KTaCl6 (#82) was studied in G₀W₀@r²SCAN, where its theoretical excess of the least direct gap over the band gap by G0W0, before the exciton equals 0.02 eV. Within G₀W₀@r²SCAN, NaH2BS3O12 (P1) is found to have a theoretical excess of the least direct gap over the band gap by G0W0, before the exciton of 0.15 eV. NaSr2YSe4 (Cmmm) was studied in G₀W₀@r²SCAN, where its theoretical excess of the least direct gap over the band gap by G0W0, before the exciton equals 0.03 eV.